With r²SCAN, we obtain for Ag$_3$AlBa$_2$Ga$_4$ (P$\bar{4}$m2) an energy above hull of 60 meV/atom, a cohesive energy of 3.09 eV/atom, a states at Fermi level of 0.50 per eV per atom, an unenhanced Sommerfeld coefficient of 11.7 mJ/(mol K²) and a density of 6.46 g/cm³.